Calculated properties

## NiGaTe2 in R-3m, No. 166
r2SCAN+rVV10 results
ρ: 6.93 g/cm^3
cohesive energy per atom: 3.53 eV per atom
density of states at the Fermi energy: 0.427 per eV per atom

## non-crystalline Li2O/Nb2O5-doped TeO2 (15 mol% Li2O and 5 mol% Nb2O5)
r2SCAN+rVV10 results
remark: a learned potential made the glass
mass density: 5.03 g/cm^3

## neodymium iridate (Nd2Ir2O7) in Fd-3m, No. 227
r²SCAN results
ρ: 9.28 g/cm^3

## Ti4Ag4C3 in R-3m
r²SCAN results
ρ: 7.24 g/cm^3
energy above the convex hull of competing phases: 32 meV per atom
cohesive energy per atom: 5.39 eV per atom
density of states at the Fermi energy: 0.31 per eV per atom

## ZnSe in Fm-3m
HSE06+D3 results
ρ: 6.64 g/cm^3
energy above the convex hull of competing phases: 249 meV per atom
experimental value: ZnSe (F-43m): density 5.27 g/cm³ (300 K)

## Sc3BC3 in Cmcm, No. 63
r²SCAN results
ρ: 3.50 g/cm^3

## RhSn in R-3m, No. 166
r²SCAN results
ρ: 10.29 g/cm^3
mean nearest-neighbour (NN) spacing: 2.723 Å
length of lattice vector a: 3.223 Å
length of lattice vector c: 11.93 Å
shortest Rh–X distance (X any atom): 2.723 Å

## Ba2SrCaSe4 in Cmmm, No. 65
HSE06 results
ρ: 4.539 g/cm^3
mean nearest-neighbour (NN) spacing: 3.174 Å
length of lattice vector a: 9.060 Å
length of lattice vector b: 12.80 Å
length of lattice vector c: 4.531 Å
average distance d_avg from Ba to the 6 nearest atoms: 3.203 Å

## non-crystalline Zr0.36Ta0.3Ge0.22Te0.12Ox
r2SCAN+rVV10 results
remark: a learned potential made the glass
mass density: 5.88 g/cm^3

## magnesium orthotellurate (Mg3TeO6) in R-3, No. 148
r²SCAN results
ρ: 4.47 g/cm^3
energy above the convex hull of competing phases: -49 meV per atom
cohesive energy per atom: 4.78 eV per atom
experimental value: density 4.45 g/cm³ (single crystal, X-ray density, X-ray diffraction)

## amorphous Hf57Ta22Al21 oxide
r2SCAN+rVV10 results
remark: a learned potential made the glass
mass density: 8.151 g/cm^3
tensile modulus: 133.542 GPa
mean cation coordination number: 5.975
average bond length: 2.035 Å
formation energy E_f: -3.466 eV per atom

## Ca5Pt2Sb in I4/mcm
r²SCAN results
ρ: 5.38 g/cm^3
energy above the convex hull of competing phases: 12 meV per atom
cohesive energy per atom: 4.01 eV per atom
density of states at the Fermi energy: 0.55 per eV per atom